r2SCAN, harmonic gives LiSc3Au4 in Im-3m a softest optical mode frequency at the Γ point (r2SCAN, negative for an unstable mode) of -24 cm^-1, a r2SCAN frequency of the highest-lying Γ phonon before the LO-TO correction of 273 cm^-1, a min. cell-doubling phonon freq. (r2SCAN, imaginary as negative) of -21 cm^-1, a softest unstable phonon frequency calculated with the r2SCAN functional (negative, or 0 if there is none) of -24 cm^-1 and a maximum phonon energy ħω_max (r²SCAN) of 292 cm^-1.

r2SCAN+rVV10, harmonic gives BaCaBi$_3$ in Pnna, no. 52 a softest optical mode frequency at the Γ point (r2SCAN, negative for an unstable mode) of 9 cm^-1, a r2SCAN frequency of the highest-lying Γ phonon before the LO-TO correction of 179 cm^-1, a min. cell-doubling phonon freq. (r2SCAN, imaginary as negative) of -17 cm^-1, a softest unstable phonon frequency calculated with the r2SCAN functional (negative, or 0 if there is none) of -17 cm^-1 and a maximum phonon energy ħω_max (r²SCAN) of 179 cm^-1.

r2SCAN+rVV10, harmonic predicts that Tl$_2$SeS in Fmmm, no. 69 has a softest optical mode frequency at the Γ point (r2SCAN, negative for an unstable mode) of 13 cm^-1, a r2SCAN frequency of the highest-lying Γ phonon before the LO-TO correction of 283 cm^-1, a min. cell-doubling phonon freq. (r2SCAN, imaginary as negative) of 9 cm^-1, a softest unstable phonon frequency calculated with the r2SCAN functional (negative, or 0 if there is none) of 0 cm^-1, a maximum phonon energy ħω_max (r²SCAN) of 283 cm^-1 and an average phonon frequency (r2SCAN) of 107 cm^-1.

r2SCAN, harmonic predicts that RbV$_4$O$_{10}$ in C2/m, no. 12 has a softest optical mode frequency at the Γ point (r2SCAN, negative for an unstable mode) of 64 cm^-1, a r2SCAN frequency of the highest-lying Γ phonon before the LO-TO correction of 1080 cm^-1, a min. cell-doubling phonon freq. (r2SCAN, imaginary as negative) of 29 cm^-1, a softest unstable phonon frequency calculated with the r2SCAN functional (negative, or 0 if there is none) of 0 cm^-1, a maximum phonon energy ħω_max (r²SCAN) of 1080 cm^-1 and an average phonon frequency (r2SCAN) of 376 cm^-1.

r2SCAN, harmonic gives rocksalt thorium monocarbide a softest optical mode frequency at the Γ point (r2SCAN, negative for an unstable mode) of 114 cm^-1, a r2SCAN frequency of the highest-lying Γ phonon before the LO-TO correction of 114 cm^-1, a min. cell-doubling phonon freq. (r2SCAN, imaginary as negative) of 82 cm^-1, a softest unstable phonon frequency calculated with the r2SCAN functional (negative, or 0 if there is none) of 0 cm^-1, a maximum phonon energy ħω_max (r²SCAN) of 504 cm^-1 and an average phonon frequency (r2SCAN) of 202 cm^-1.

r2SCAN+rVV10, harmonic predicts that NaAlTe2 in I4/mcm (element: Na) has a softest optical mode frequency at the Γ point (r2SCAN, negative for an unstable mode) of 62 cm^-1, a r2SCAN frequency of the highest-lying Γ phonon before the LO-TO correction of 346 cm^-1, a min. cell-doubling phonon freq. (r2SCAN, imaginary as negative) of 30 cm^-1, a softest unstable phonon frequency calculated with the r2SCAN functional (negative, or 0 if there is none) of 0 cm^-1, a maximum phonon energy ħω_max (r²SCAN) of 369 cm^-1 and an average phonon frequency (r2SCAN) of 140 cm^-1.